{"compound": "YCrIrO6", "space_group": "P-31c", "method": "r2SCAN+U", "elastic constant C11 [GPa]": 276, "elastic constant C12 [GPa]": 141, "elastic constant C13 [GPa]": 121, "elastic constant C33 [GPa]": 183, "elastic constant C44 [GPa]": 80.3, "elastic constant C15 [GPa]": 16.2}
{"compound": "bixbyite Sc2O3", "system": "O vacancy defect adjacent to the H interstitial (Vac_O–H_i)", "method": "DFT (r2SCAN)", "remark": "the atom fills the vacancy", "metastable (+2/+1) double donor level above the valence band [eV]": 0.27}
{"compound": "BP", "space_group": "Fmm2", "lab value": "BP (sphalerite, F-43m): density 2.9 g/cm³ (low-temperature form)", "method": "r2SCAN+rVV10", "a [angstrom]": 3.202, "b-axis length [angstrom]": 7.528, "c-axis length [angstrom]": 5.535, "mass density [g/cm^3]": 2.080, "mean nearest-neighbor separation [angstrom]": 1.846, "mean separation ⟨d⟩ between phosphorus and its 3 closest neighbors [angstrom]": 1.847}
{"compound": "cubic SrTiO3", "space_group": "Pm-3m", "system": "interstitial H, in the growth that favours it most", "method": "r2SCAN with HSE06 band edges", "remark": "The perfect crystal gains by a distortion that a defect or a carrier set off in another calculation, so it is probably unstable at 0 K, and these numbers are for the undistorted form", "formation energy in the +1 charge state with the Fermi level at the valence band maximum [eV]": -1.30, "formation energy in the 0 charge state with the Fermi level at the valence band maximum [eV]": 2.04}
{"compound": "BaCoNiP2", "system": "(100)-oriented slab, about 8 Å thick", "method": "DFT (PBEsol)", "electron work function [eV]": 3.7}
{"compound": "LaFePdSi2", "space_group": "I-4m2", "method": "DFT (r2SCAN)", "DOS at E_F [per eV per atom]": 0.42}
{"compound": "ordered Mg2Sn0.5Si0.5O4", "space_group": "P3m1", "system": "neutral Sn interstitial (Sn_i), 42-atom cell, from the pure elements", "method": "DFT (PBEsol)", "ΔE_f [eV]": 3.0}
{"compound": "MgV2F6", "space_group": "C2/m", "system": "temperature: 300", "method": "hybrid DFT (HSE06)", "relative weight of the four-phonon channel in the scattering of phonons that carry heat, from HSE06-based Boltzmann transport at room temperature [%]": 9.0, "Λ_50 at room temperature (phonon BTE, HSE06) [nm]": 21.0}